According to PBEsol, tetragonal AgK3Br2 (I4/mmm) has an E_form of -1.11 eV per atom.
According to r2SCAN+rVV10, triclinic BrF2 (P1) has an E_form of -0.79 eV per atom.